Q: What does PBEsol give for wolframite-type NiWO$_4$ (remark: in its own antiferromagnetic order)?
A: The magnetic moment per formula unit is 0.00 μB.

Task: estimate the r2SCAN+rVV10 result for K$_2$Ge$_2$SiO$_7$ (P2$_1$).
Answer: net moment 0.00 μB/formula unit

Q: What does r²SCAN give for CrIr$_5$ (Cmmm)?
A: The total magnetic moment is 1.08 μB per formula unit.

Q: What does LDA give for MnFe$_2$Co$_4$Ni$_5$ (Pmm2) (remark: another spin order may be lower)?
A: The total magnetization is 16.70 μB per formula unit.

Task: estimate the r²SCAN result for CaCo$_2$ZnGe$_2$ (P$\bar{3}$m1).
Answer: magnetic moment per formula unit 1.31 μB

Q: What does r²SCAN give for La$_2$Bi$_2$Ti$_3$O$_{12}$ (Pc)?
A: The net moment per formula unit is 0.00 μB.

Task: estimate the r2SCAN+U result for SrY$_2$NiO$_5$ (P2$_1$2$_1$2$_1$).
Answer: total magnetic moment per formula unit 0.00 μB

Q: What does PBE give for ScCrV$_2$O$_6$ (C2/c)?
A: The total magnetic moment is 7.0 μB per formula unit.

Q: What does r²SCAN give for Nb6MnAs2 (P-62m)?
A: The total spin moment is 0.00 μB per formula unit.

Task: estimate the r²SCAN result for VAg$_3$ (Pm$\bar{3}$m) (remark: another spin order may be lower).
Answer: total magnetic moment per formula unit 3.78 μB

Q: What does r2SCAN+U+rVV10 give for Mn$_3$FeO$_8$ (R$\bar{3}$m)?
A: The net moment per formula unit is 11.00 μB.

Q: What does WC give for MnRu$_3$ (Cmmm) (remark: another spin order may be lower)?
A: The net magnetic moment is 3.47 μB per formula unit.

Q: What does r²SCAN give for Na2Ba2Sr5Si16 (P1)?
A: The net moment is 0.00 μB/formula unit.

Task: estimate the PBE0 result for thortveitite-type Y$_2$Si$_2$O$_7$.
Answer: magnetic moment per formula unit 0.00 μB

Task: estimate the r²SCAN result for MnTiVSe$_2$S$_2$ (Cm).
Answer: net moment 0.00 μB/formula unit

Task: estimate the r²SCAN result for Hg$_2$Sb$_4$O$_5$Br$_4$ (C2/c).
Answer: magnetic moment 0.00 μB per formula unit

Q: What does r2SCAN+rVV10 give for IrO3 (Pnma)?
A: The magnetic moment is 0.00 μB per formula unit.

Q: What does r²SCAN give for V$_3$PdCu (I4mm)?
A: The total magnetic moment per formula unit is 0.00 μB.

Task: estimate the r²SCAN result for PbRuO$_3$ (I4/mcm) (remark: another spin order may be lower).
Answer: total magnetic moment per formula unit 1.92 μB

Q: What does r²SCAN give for YbCu2 (P63/mmc)?
A: The total spin moment is 0.00 μB/formula unit.

Q: What does r²SCAN give for Li3MgZn (R3m)?
A: The magnetic moment is 0.00 μB per formula unit.

Task: estimate the r²SCAN result for Ag2PdF4 (I4/mmm).
Answer: total magnetic moment 0.00 μB per formula unit

Q: What does PBEsol give for FeNi (R-3m)?
A: The total spin moment is 3.25 μB per formula unit.

Q: What does r²SCAN give for PbLaPaO2 (I4mm)?
A: The magnetic moment is 0.91 μB/formula unit.

Q: What does TASK give for MnIr$_4$ (I4/m) (remark: not the ground state)?
A: The total spin moment per formula unit is 3.70 μB.

Task: estimate the r²SCAN result for Co4Be17Al3 (I-42m).
Answer: net magnetic moment 0.00 μB/formula unit

Q: What does r²SCAN give for Ba3GaTiN4 (Pnna)?
A: The total magnetic moment is 0.00 μB per formula unit.

Task: estimate the PBE result for KLiTe (P6$_3$/mmc).
Answer: net magnetic moment 0.00 μB per formula unit

Task: estimate the PBEsol result for CaNi$_5$ (P6/mmm).
Answer: net moment 2.23 μB/formula unit

Task: estimate the r²SCAN result for BeMn$_3$O$_6$ (R3) (remark: another spin order may be lower).
Answer: net magnetic moment 1.0 μB per formula unit

Task: estimate the HSE06+D3 result for α-MnSO$_4$ (remark: D3 may have made this false; in its own antiferromagnetic order).
Answer: magnetic moment 0.00 μB/formula unit

Task: estimate the PBEsol result for VCo5Ga6 (Immm) (remark: another spin order may be lower).
Answer: magnetic moment 2.90 μB/formula unit